rock-salt ThC (space group Fm-3m), (100) surface by r²SCAN (remark: on (100), next to C and Th, at a higher saddle than the lowest, with the bond at 1.19 Å) => r2SCAN transition-state energy for N₂ dissociation 0.54 eV
LaMn₂Ni₃ (space group No. 65), (010) slab by r²SCAN (remark: on the Ni side of (010), next to Mn and Ni) => r2SCAN transition-state energy for N₂ dissociation 0.71 eV